Calculated properties

orthorhombic Al3P2As (Imm2), at 3 GPa / DFT-PBEsol / lowest optical-branch frequency at the BZ center (negative for an imaginary mode) 100.3 cm^-1 / lattice thermal conductivity at 300 K, averaged over x, y and z 40.40 W/(m K) / mean κ_lat of the monoisotopic crystal at T = 300 K 40.40 W/(m K)
Ni7In4Ge3 (P6/m) / DFT-r2SCAN / ΔEf -0.17 eV per atom
TiMo2CN2 (P3m1) / AM05 / average volume per atom 9.9 Å³/atom
monoclinic KYGeS4 (P2_1), at 600 K / r2SCAN+rVV10 / cutoff frequency for 50% of the phonon heat transport 37 cm^-1 / cutoff frequency for 90% of the phonon heat transport 155 cm^-1
monoclinic Ba2PtIn (Cm) / r2SCAN+rVV10 / second-order elastic constant C46 1.5 GPa
cubic ScRuNiIn (F-43m) / MACE-MPA-0 (machine-learned potential) / lowest optical-branch frequency at the BZ center (negative for an imaginary mode) 156.5 cm^-1
cubic ErHg (Pm-3m) / DFT-r2SCAN / R(450 nm) 53 % / R(550 nm) 49 % / R(633 nm) 49 % / R(650 nm) 49 %
tetragonal LiBiOSe (P4/nmm), -0.75% biaxial strain in the (001) plane / DFT-PBEsol / lowest optical-branch frequency at the BZ center (negative for an imaginary mode) 54.35 cm^-1 / ⟨ε∞⟩ 8.841 / polarization-averaged long-wavelength refractive index 2.973
monoclinic SrTeO4 (strontium tellurate) (P2/c) / DFT-r2SCAN / distance between the nearest tellurium and oxygen atoms 1.84 Å / distance between the nearest strontium and oxygen atoms 2.45 Å
crystalline W3Cr gate electrode on a-HfO2, interfacial oxygen 7 nm⁻² / r2SCAN with HSE06 band edges (remark: a learned potential made the glass; doubtful) / Schottky barrier Φp 3.583 eV
triclinic Mn3Fe5O12 (P1) / r2SCAN+U / E_hull 35 meV/atom / D_calc 5.03 g/cm^3
half-Heusler ScAuSn (F-43m), small hole polaron / DFT-r2SCAN (remark: no self-trapped carrier was found) / energy gain upon self-trapping 0.00 eV
monoclinic Ga2Te3 (gallium(III) telluride) (Cc) / vdW-DF-cx / D_calc 5.61 g/cm^3 / energy above the convex hull of competing phases 1 meV/atom [experiment: Ga2Te3 (cubic, F-43m): density 5.57 g/cm³ (298 K)]
tetragonal CaLaPd5Ga2 (P4/mmm) / DFT-r2SCAN / shear elastic modulus 36.1 GPa / elastic modulus 96.9 GPa / Poisson's ratio (μ) 0.34 / D_calc 8.39 g/cm^3 / B 101 GPa / universal anisotropy 0.23
α-manganese sulfide / PBE+D3 (remark: D3 may have made this false; in its own antiferromagnetic order) / net magnetic moment μ 0.00 μB per atom
hexagonal ErAgPb(10-11) surface (P-62m) / DFT-r2SCAN / surface energy per unit area 1.01 J/m2
GaAl3N4 (Cm), Si on Ga's site / r2SCAN with HSE06 band edges / charge-state transition level (+1/0) referenced to the VBM 4.84 eV / charge-state transition level (+1/0) under the CBM 0.05 eV
Cu2FeCl6 (P-1) / r2SCAN+U+rVV10 / E_hull 87 meV/atom / D_calc 3.03 g/cm^3
cubic Pd2AgTe (Fm-3m) / DFT-r2SCAN / K0 123 GPa
monoclinic Pb3Te2At2 (C2/m) / r2SCAN+rVV10 / principal EFG component Vzz at the Te site -6.93 ×10²¹ V/m² / asymmetry parameter η of the Te EFG tensor 0.08 / principal EFG component Vzz at the At site 28.3 ×10²¹ V/m² / asymmetry parameter η of the At EFG tensor 0.53
monoclinic MnAlCl6 (C2) / r2SCAN+U+rVV10 / energy per unit area required to peel a layer from the bulk 12.1 meV Å⁻² / E_exf 47 meV/atom / ionization potential of the 2D sheet 7.38 eV / monolayer EA 6.80 eV
V-phase Ti4Ni4Si7 / DFT-r2SCAN / principal EFG component Vzz at the Ni site -2.51 ×10²¹ V/m² / asymmetry parameter η of the Ni EFG tensor 0.37 / size of the Ni NMR quadrupolar coupling CQ 9.82 MHz / highest ν_NQR(Ni) 5.02 MHz
cubic Sr2AuP (Fm-3m) / r2SCAN+rVV10 / E_hull 61 meV/atom / cohesive energy of the solid 3.85 eV per atom / D_calc 6.43 g/cm^3 / ΔEf with SOC -1.014 eV per atom
trigonal CaTaAsO6 (P-31c) / DFT-r2SCAN / E_hull 76 meV/atom / cohesive energy of the solid 5.87 eV per atom / D_calc 5.81 g/cm^3 / ΔEf with SOC -2.535 eV per atom
monoclinic La15Cu16PdO48 (Cm) / r2SCAN+U / average volume per atom 11.6 Å³/atom
rhombohedral BiPt4Te8 (R-3m) / r2SCAN+rVV10 / D(EF) with spin-orbit interaction 0.38 per eV per atom
monoclinic NiMn4O8 (C2/m) / r2SCAN+U / avg. Bader charge (Ni) 1.33 e / avg. Bader charge (Mn) 1.88 e / avg. Bader charge (O) -1.10 e
monoclinic BiMo2O7(O3) (P2_1/m) / r2SCAN+rVV10 / avg. Bader charge (Bi) 2.15 e / avg. Bader charge (Mo) 2.77 e / avg. Bader charge (O) -0.77 e
cubic Co21Ge2B6 (Fm-3m) / DFT-r2SCAN / Co 3d electron count per atom (filled states) 7.8 / centre of gravity of the occupied Co 3d states with respect to the Fermi energy -2.50 eV / Ge 4s electron count per atom (filled states) 1.4 / centre of gravity of the occupied Ge 4s states with respect to the Fermi energy -9.74 eV / Ge 4p electron count per atom (filled states) 3.1 / centre of gravity of the occupied Ge 4p states with respect to the Fermi energy -4.60 eV
monoclinic ordered CuGaSe1.5S0.5 (C2), Si_{Ga} center / DFT-HSE06 / charge-state transition level (+1/0) referenced to the VBM 1.53 eV / charge-state transition level (+1/0) under the CBM 0.01 eV
C16H26Cl2CoN2O2 (P-1) / DFT-HSE06 / theoretical VBM–CBM gap 3.89 eV
tetragonal TlGe2Sb (I-42d) / DFT (LDA) / average volume per atom 28.9 Å³/atom